First-principles data

compound & symmetry & functional & remark & result \\
\hline
3R-NiAgO2 & R-3m, No. 166 & r2SCAN meta-GGA & - & unit-cell volume (hexagonal axes, Z = 3) 135.7 Å³ \\
InYBa2Se5 & Cmc2_1, No. 36 & r2SCAN meta-GGA & - & unit-cell volume 1094 Å³; number of atoms in the cell 36; volume per atom 30.39 Å³ \\
CoY & Cmcm, No. 63 & mBEEF & - & unit-cell volume (8 atoms) 160.2 Å³ \\
AuSbO4 & I-4, No. 82 & HSE06 hybrid DFT & - & unit-cell volume (Z = 2) 187.7 Å³ \\
stannite Cu2HgGeS4 & I-42m & WC & - & unit-cell volume (16 atoms) 317.0 Å³ \\
NiCoFe2 & P4mm, No. 99 & MEAM (force field) & - & unit-cell volume 139.1 Å³; number of formula units Z 3; volume per atom 11.59 Å³ \\
FeSc5S6 & P-31m, No. 162 & DFT (PBEsol) & not the ground state & unit-cell volume 201.0 Å³; number of formula units Z 1 \\
CuOs2W2Ta5 & R-3m, No. 166 & DFT (PBE) & - & unit-cell volume (hexagonal axes) 491.7 Å³; number of formula units Z 3 \\
CoCu2O4 & Fd-3m, No. 227 & r²SCAN+U & - & unit-cell volume (Z = 8) 562.2 Å³ \\
MgSbS2Cl & C2/m, No. 12 & PET-OMAD-S (machine-learned potential) & - & unit-cell volume (Z = 4) 437.2 Å³ \\
Ga4GeSe4 & Pa-3, No. 205 & HSEsol & - & unit-cell volume 1653 Å³; number of formula units Z 8 \\
Al3As2Sb & I-4m2, No. 119 & DFT-LDA & - & unit-cell volume (12 atoms) 290.9 Å³ \\
Sn2In5Ca4 & P2/m, No. 10 & r2SCAN meta-GGA & - & unit-cell volume (Z = 1) 300.7 Å³; volume per atom 27.34 Å³ \\
MoWZr & Imma, No. 74 & PW91 & - & unit-cell volume 222.3 Å³; number of formula units Z 4 \\
Al2Te3 & Imm2 & DFT-LDA & - & unit-cell volume 302.3 Å³; number of formula units Z 2 \\
AlAgMo3Ti3 & R3, No. 146 & HSE06 hybrid DFT & - & unit-cell volume (hexagonal axes) 378.5 Å³; number of atoms in the cell 24; volume per atom 15.77 Å³ \\